compound	symmetry	method	result
monoclinic AlGaO₃	-	r2SCAN	electric field gradient V_zz at Ga -3.60 ×10²¹ V/m²; Ga quadrupolar asymmetry parameter η_Q 0.62; absolute value of eQV_zz/h at the gallium nucleus 14.9 MHz; highest ν_NQR(Ga) 7.91 MHz; electric field gradient V_zz at Al 1.08 ×10²¹ V/m²; Al quadrupolar asymmetry parameter η_Q 0.41
TiIBr₂	Amm2, No. 38	r²SCAN+U+rVV10	electric field gradient V_zz at Ti -8.71 ×10²¹ V/m²; Ti quadrupolar asymmetry parameter η_Q 0.18; absolute value of eQV_zz/h at the titanium nucleus 52.0 MHz; highest ν_NQR(Ti) 11.1 MHz; electric field gradient V_zz at I -24.9 ×10²¹ V/m²; I quadrupolar asymmetry parameter η_Q 0.60
alunite (KAl₃S₂O₁₄H₆)	-	r2SCAN	electric field gradient V_zz at S -2.23 ×10²¹ V/m²; S quadrupolar asymmetry parameter η_Q 0.00; absolute value of eQV_zz/h at the sulfur nucleus 3.75 MHz; highest ν_NQR(S) 1.87 MHz
C₁₁H₉F₃N₄O₇S	P1̄, No. 2	r²SCAN+rVV10	electric field gradient V_zz at S 3.34 ×10²¹ V/m²; S quadrupolar asymmetry parameter η_Q 0.16; absolute value of eQV_zz/h at the sulfur nucleus 5.61 MHz; highest ν_NQR(S) 2.82 MHz